We ran r²SCAN+U on ZnInVF6 [C2] and found that its vibrational entropy (50 K) is 46.8 J/(mol K), its vibrational entropy (100 K) is 105.3 J/(mol K), its vibrational entropy (200 K) is 203.4 J/(mol K), its vibrational entropy (298 K) is 277.2 J/(mol K), its vibrational entropy (600 K) is 422.1 J/(mol K) and its vibrational entropy (1000 K) is 533.7 J/(mol K). We ran r²SCAN+rVV10 on amorphous 48.1Ta2O5-51.9HfO2 (mol%) (remark: a learned potential made the glass) and found that its vibrational entropy at 300 K is 2.44 k_B per atom and its zero-point energy is 70.8 meV/atom. When AsBiSb [Cm] is calculated with r²SCAN+rVV10, the cohesive energy is 2.82 eV/atom, the states at Fermi level is 0.07 per eV per atom, the unenhanced Sommerfeld coefficient is 0.48 mJ/(mol K²) and the density is 7.73 g/cm³. When Cd3F12LiRb4 [Im-3m] is calculated with r²SCAN, the energy above hull is 14 meV/atom, the cohesive energy is 3.56 eV/atom, the states at Fermi level is 0.28 per eV per atom, the unenhanced Sommerfeld coefficient is 13.0 mJ/(mol K²) and the density is 4.68 g/cm³. We ran r²SCAN on ordered CeNi2Ge0.5Si1.5 [P-4m2] and found that its energy above hull is 10 meV/atom, its cohesive energy is 5.23 eV/atom, its states at Fermi level is 0.70 per eV per atom, its unenhanced Sommerfeld coefficient is 8.20 mJ/(mol K²) and its density is 7.20 g/cm³. We ran r²SCAN+rVV10 on amorphous 44.6Al2O3-20.7K2O-26.4SiO2-8.3SrO (mol%) (remark: a learned potential made the glass) and found that its vibrational entropy at 300 K is 2.20 k_B per atom and its zero-point energy is 83.0 meV/atom. When IrNi2O6Tl [R3] is calculated with r²SCAN+U, the energy above hull is 84 meV/atom, the states at Fermi level is 0.18 per eV per atom, the unenhanced Sommerfeld coefficient is 4.2 mJ/(mol K²), the density is 9.04 g/cm³ and the formation energy with spin-orbit coupling is -0.982 eV/atom. We ran r²SCAN on Zr4AlAs [P4/mcc] and found that its energy above hull is 50 meV/atom, its cohesive energy is 5.58 eV/atom, its states at Fermi level is 0.53 per eV per atom, its unenhanced Sommerfeld coefficient is 7.50 mJ/(mol K²) and its density is 6.36 g/cm³. We ran PBEsol+DMFT on HfN2Nb [P-3m1] and found that its electronic heat capacity coefficient γ is 3.004 mJ/(mol K²). When BrCo2Na5S4 [I4mm] is calculated with r²SCAN, the isochoric heat capacity (50 K) is 83 J/(mol K), the isochoric heat capacity (100 K) is 184 J/(mol K), the isochoric heat capacity (200 K) is 259 J/(mol K), the isochoric heat capacity (298 K) is 280 J/(mol K), the isochoric heat capacity (600 K) is 294 J/(mol K) and the isochoric heat capacity (1000 K) is 298 J/(mol K). We ran r²SCAN on ordered Zr0.8Ti0.2Rh [P4/mmm] and found that its energy above hull is 98 meV/atom, its cohesive energy is 6.25 eV/atom, its states at Fermi level is 1.11 per eV per atom, its unenhanced Sommerfeld coefficient is 5.26 mJ/(mol K²) and its density is 9.05 g/cm³. We ran r²SCAN on AuMg4Pt [P4/mmm] and found that its energy above hull is 73 meV/atom, its cohesive energy is 3.21 eV/atom, its states at Fermi level is 0.35 per eV per atom, its unenhanced Sommerfeld coefficient is 4.92 mJ/(mol K²), its density is 6.46 g/cm³ and its formation energy with spin-orbit coupling is -0.549 eV/atom.